Simulation summary

r2SCAN+rVV10 predicts that RbLi2InBr6 [R-3, No. 148] has an electric field gradient Vzz at Rb of -3.37 ×10²¹ V/m², a quadrupole asymmetry parameter for rubidium of 0.00, a magnitude of CQ(Rb) of 10.9 MHz, a highest NQR transition frequency for Rb of 5.44 MHz, an electric field gradient Vzz at Li of 0.006 ×10²¹ V/m² and a quadrupole asymmetry parameter for lithium of 0.00.

HSE06 predicts that HfPo2 [P-3m1, No. 164] has a calculated fundamental gap including spin–orbit effects of 0.00 eV.